First-principles data

compound, symmetry, system, method, remark, result
LaIr2, Fd-3m, "(110) surface, ending in half a plane of Ir over LaIr", r2SCAN, -, workfunction 3.78 eV
K₅AuO₂Te, P4/mmm, -, r²SCAN+rVV10, -, calculated minimum direct band gap 1.50 eV; calculated band gap in the presence of spin-orbit coupling 1.25 eV
Mg₁₃Al₁₆, I4̄3m, -, r2SCAN, -, DOS at the Fermi level 0.40 per eV per atom
LiCrMo₂O₈, P1̄, -, r²SCAN+U, -, me* at 4° from a 2.7 m_0; me* at 6° from the ab-plane normal 6.0 m_0; electron effective mass at 3° from the normal to the ac plane 27 m_0
BaCe₂O₄, Pnma, -, r²SCAN+U shifted to the HSE06 gap, -, calculated optical absorption onset relative to Eg 0.36 eV; direct absorption edge (α = 10 μm⁻¹) 6.14 eV; direct absorption coefficient at 589 nm 0.23 per μm; photovoltaic efficiency limit of a 0.5 μm film from direct optical transitions 13.1 %
Mn₂Se₃, R3̄c, -, r2SCAN, -, electronic density of states near the Fermi level (within about 0.2 eV) 0.645 states/eV per atom; maximum site-projected spin moment 3.809 Bohr magnetons
Fe₂CoNi, P4/mmm, (110)-plane biaxial strain: -3%, EAM (force field), doubtful: it relaxed to a cell whose proportions differ from the given one's by over 8%, "elastic strain energy 22.31 meV per atom; average in-plane normal stress (+ tensile, − compressive) -11.18 GPa"
AgHgBrF2, P21/m, -, r²SCAN+rVV10, -, F 2p electron count per atom (filled states) 5.7; F 2p-band center vs. VBM (occupied states) -3.72 eV